Compound  Symmetry  Method  Remark  Result
tetragonal germanium oxide  No. 141  revPBE+D3(BJ)  -  unit cell volume 129.2 Å³; number of formula units Z 4
trigonal FeHf5S6  No. 162  r²SCAN  not the ground state  unit cell volume 200.9 Å³; number of atoms in the cell 12
orthorhombic NbTa2Si6  No. 21  GGA-PBE  -  cell volume 264.3 Å³; number of atoms in the cell 18
tetragonal ZrNbGe2As2  No. 99  WC  -  volume of the unit cell (6 atoms) 105.5 Å³; volume per atom 17.58 Å³
δ-gallia  -  GGA-PBEsol  -  unit cell volume 803.6 Å³; number of formula units Z 16; volume per atom 10.04 Å³
cubic Ga4InMgSe8  No. 216  WC  -  volume of the conventional unit cell 1306 Å³; number of atoms in the cell 56
Ga8BiAs7  F-43m  HSE  -  unit cell volume 1534 Å³; number of atoms in the cell 64
monoclinic Ga5InTe3Se3  No. 8  rVV10  -  unit cell volume (Z = 2) 704.0 Å³
orthorhombic PbSnRu  No. 46  HSE  -  cell volume (12 atoms) 243.5 Å³; volume per atom 20.30 Å³
cubic CaBa2SeO6  No. 225  r²SCAN  -  cell volume 552.0 Å³; number of atoms in the cell 40; volume per atom 13.80 Å³
tetragonal Zn7Cd5Ru12Sc24  No. 99  r2SCAN+rVV10  -  conventional cell volume 855.8 Å³; number of formula units Z 1
Y2Al3Si2  C2/m  MACE-MPA-0 (machine-learned potential)  -  unit cell volume (Z = 2) 267.2 Å³; volume per atom 19.08 Å³